At the PBEsol level, Mo2CoPt5 (Amm2) shows an excess enthalpy over a mechanical mixture of P63/mmc MoCo3 and P63/mmc MoPt3 of 22.10 meV/atom, a Voigt-Reuss-Hill Poisson ratio ν_VRH of 0.335, an aggregate compressional wave velocity VP of 4.943 km s⁻¹, a S-wave velocity of the polycrystalline material of 2.466 km s⁻¹ and an elastic Debye temperature θD of 338.1 K.